{"formula": "cadmium nickel oxide (CdNiO2)", "sg": "R-3m", "case": "start: HSE06", "xc": "G0W0@HSE06", "E_g (G0W0/HSE06) [eV]": 2.22, "smallest same-spin direct gap from G0W0 on top of HSE06 [eV]": 2.33, "splitting between majority- and minority-spin conduction band edges in HSE06-based G0W0 [eV]": 0.00, "valence band edge spin splitting (HSE06+G0W0) [eV]": 0.00}
{"formula": "CuHgO2", "sg": "C2/m", "case": "start: HSE06", "xc": "G0W0@HSE06", "E_g (G0W0/HSE06) [eV]": 2.69, "smallest same-spin direct gap from G0W0 on top of HSE06 [eV]": 2.72, "splitting between majority- and minority-spin conduction band edges in HSE06-based G0W0 [eV]": 0.00, "valence band edge spin splitting (HSE06+G0W0) [eV]": 0.00}